Calculated properties

CoTiO3 (space group R-3) (at 300 K) was studied in r2SCAN+U, where its median phonon mean free path for heat conduction equals 54 nm, its thermal-conductivity-weighted median phonon group velocity equals 3.9 km s⁻¹ and its median τph (heat carriers) equals 10 ps.

Within r2SCAN+rVV10, CsErSiS4 (space group P212121) (at 600 K) is found to have a median phonon mean free path for heat conduction of 5.5 nm, a thermal-conductivity-weighted median phonon group velocity of 1.6 km s⁻¹ and a median τph (heat carriers) of 3.6 ps.

orthorhombic BaYAgTe2S (space group Cmcm, orthorhombic) (at 600 kelvin) was studied in r2SCAN+rVV10, where its median phonon mean free path for heat conduction equals 15 nm, its thermal-conductivity-weighted median phonon group velocity equals 1.9 km s⁻¹ and its median τph (heat carriers) equals 7.8 ps.

triclinic CuVO3F (space group P-1, triclinic) (at 600 kelvin) was studied in DFT-r2SCAN, where its median phonon mean free path for heat conduction equals 6.0 nm, its thermal-conductivity-weighted median phonon group velocity equals 3.3 km s⁻¹ and its median τph (heat carriers) equals 1.7 ps.

Within r2SCAN+rVV10, Pt(SO4)2 (space group C2/m) (at 600 K) is found to have a median phonon mean free path for heat conduction of 7.6 nm, a thermal-conductivity-weighted median phonon group velocity of 2.6 km s⁻¹ and a median τph (heat carriers) of 2.8 ps.

Within DFT-r2SCAN, monoclinic Na2NpPuN4 (space group P2/m, monoclinic) (at 600 kelvin) is found to have a median phonon mean free path for heat conduction of 9.3 nm, a thermal-conductivity-weighted median phonon group velocity of 2.9 km s⁻¹ and a median τph (heat carriers) of 3.0 ps.

Within r2SCAN+U, triclinic BiMn(BO3)2 (space group P-1, triclinic) (at 300 kelvin) is found to have a median phonon mean free path for heat conduction of 14 nm, a thermal-conductivity-weighted median phonon group velocity of 2.6 km s⁻¹ and a median τph (heat carriers) of 5.9 ps.

monoclinic LaDy3S6 (space group P2_1/m, monoclinic) (at 300 kelvin) was studied in DFT-r2SCAN, where its median phonon mean free path for heat conduction equals 39 nm, its thermal-conductivity-weighted median phonon group velocity equals 2.2 km s⁻¹ and its median τph (heat carriers) equals 19 ps.